DFT results

Crystal; Space group; Case; Theory; Remark; Result
La3CuO2S3; Pnma, #62; F_O center, 4c lattice site at (0.43, 0.25, 0.49) in reduced coordinates; r2SCAN with HSE06 band edges; further charges may be stable; "(+/0) defect level above the top of the valence band 1.79 eV; (+/0) defect level below the bottom of the conduction band 0.03 eV"
BeAl2SiN4; I-42m; C on N's site; DD-RSH-CAM; -; "(3+/+) defect level above the top of the valence band 0.67 eV; (3+/+) defect level below the bottom of the conduction band 4.99 eV; (+/0) defect level above the top of the valence band 1.74 eV; (+/0) defect level below the bottom of the conduction band 3.92 eV; (0/-) defect level above the top of the valence band 2.70 eV; (0/-) defect level below the bottom of the conduction band 2.96 eV"
Ba2Ge; Pnma, #62; K_Ba center, 4c lattice site at (0.02, 0.25, 0.17) in reduced coordinates; HSE06; -; "(0/-) defect level above the top of the valence band 0.00 eV; (0/-) defect level below the bottom of the conduction band 0.31 eV"
ThCl4; I41/amd; interstitial Li; DD-RSH-CAM; further charges may be stable; "(+/0) defect level above the top of the valence band 6.12 eV; (+/0) defect level below the bottom of the conduction band 0.65 eV"
dicalcium stannide; Pnma, #62; H_i center; r2SCAN with HSE06 band edges; -; "(0/-) defect level above the top of the valence band 0.01 eV; (0/-) defect level below the bottom of the conduction band 0.38 eV"
calcium magnesium nitride; P-3m1, #164; Ca_Mg center; r2SCAN with HSE06 band edges; -; "(+/0) defect level above the top of the valence band 0.22 eV; (+/0) defect level below the bottom of the conduction band 3.03 eV"
C21H14BrClN2; P-1, #2; V_Cl center; r2SCAN+rVV10 with HSE06 band edges; further charges may be stable; "(0/-) defect level above the top of the valence band 3.38 eV; (0/-) defect level below the bottom of the conduction band 0.63 eV"
chalcopyrite GaAlP2; -; V_P center; r2SCAN with HSE06 band edges; further charges may be stable; "(3+/+) defect level above the top of the valence band 0.27 eV; (3+/+) defect level below the bottom of the conduction band 2.01 eV; (+/-) defect level above the top of the valence band 1.45 eV; (+/-) defect level below the bottom of the conduction band 0.83 eV"
Mg2ZnSe2S; Cmc21, #36; N_S center; r2SCAN with HSE06 band edges; further charges may be stable; "(0/-) defect level above the top of the valence band 0.84 eV; (0/-) defect level below the bottom of the conduction band 2.69 eV"
zinc-blende boron nitride; -; nearest-neighbor H_i–C_N pair; HSE06; -; "(0/2-) defect level above the top of the valence band 5.40 eV; (0/2-) defect level below the bottom of the conduction band 0.40 eV"
Cu2CdSiSe3S; Cm; V on Cu's site; r2SCAN with HSE06 band edges; -; "(2+/+) defect level above the top of the valence band 0.40 eV; (2+/+) defect level below the bottom of the conduction band 1.27 eV; (+/0) defect level above the top of the valence band 1.64 eV; (+/0) defect level below the bottom of the conduction band 0.04 eV"
Sr4SeS3; C2/m, #12; V_Se center; HSE06; further charges may be stable; "(2+/+) defect level above the top of the valence band 1.62 eV; (2+/+) defect level below the bottom of the conduction band 1.66 eV; (+/0) defect level above the top of the valence band 2.75 eV; (+/0) defect level below the bottom of the conduction band 0.52 eV"
Ca5P8; C2/m, #12; O_P center, site multiplicity 4, Wyckoff letter i, coordinates 0.28, 0, 0.74; r2SCAN with HSE06 band edges; -; "(+/-) defect level above the top of the valence band 1.32 eV; (+/-) defect level below the bottom of the conduction band 0.56 eV"
alpha-quartz SiO2; P3221; Ga on Si's site next to Sn on Si's site; r2SCAN; some electrons of Ga_Si–Sn_Si(-2) may be the host's own; (-/2-) defect level above the top of the valence band 6.19 eV
Mg2(SeO3)F2; Pnma; Sc on Mg's site; HSE06; -; "(+/-) defect level above the top of the valence band 4.41 eV; (+/-) defect level below the bottom of the conduction band 2.40 eV"
tetragonal BTO; -; Zr_Ba center; DD-RSH-CAM; "further charges may be stable; By its imaginary polar vibration the perfect crystal would distort at 0 K, and these numbers are for the undistorted form"; (2+/+) defect level above the top of the valence band 3.36 eV
wurtzite aluminum nitride; P63mc, #186; nearest-neighbor B_Al–B_Al pair; PBE0; some electrons of B_Al–B_Al(-2) may be the host's own; (0/2-) defect level above the top of the valence band 5.50 eV
α-aluminum oxide; R-3c, #167; nearest-neighbor O_i–O_i pair; r2SCAN; -; "(2+/+) defect level above the top of the valence band 0.27 eV; (+/0) defect level above the top of the valence band 0.69 eV; (0/2-) defect level above the top of the valence band 3.23 eV"
HfZrO4; Pc; Sc on Hf's site next to Y on Zr's site, an ordered alloy; r2SCAN; -; (0/2-) defect level above the top of the valence band 0.19 eV
cubic perovskite cesium calcium fluoride; Pm-3m, #221; S_F center; DD-RSH-CAM; further charges may be stable; "(0/-) defect level above the top of the valence band 7.70 eV; (0/-) defect level below the bottom of the conduction band 5.20 eV"
lithium azide; C2/m, #12; V_Li center; r2SCAN with HSE06 band edges; -; "(+/-) defect level above the top of the valence band 2.76 eV; (+/-) defect level below the bottom of the conduction band 2.26 eV"
Mg2GeSe4; Pnma, #62; V_Ge center; HSE06; further charges may be stable; "(2+/+) defect level above the top of the valence band 0.97 eV; (2+/+) defect level below the bottom of the conduction band 1.45 eV; (+/0) defect level above the top of the valence band 1.24 eV; (+/0) defect level below the bottom of the conduction band 1.19 eV"
B20 RuGe; P213, #198; Ga_Ge center; HSE06; -; "(0/-) defect level above the top of the valence band 0.00 eV; (0/-) defect level below the bottom of the conduction band 0.61 eV"
MgCdTe2; I-42d, #122; Cd_i center; HSE06; further charges may be stable; "(2+/+) defect level above the top of the valence band 1.55 eV; (2+/+) defect level below the bottom of the conduction band 0.90 eV; (+/0) defect level above the top of the valence band 1.68 eV; (+/0) defect level below the bottom of the conduction band 0.77 eV"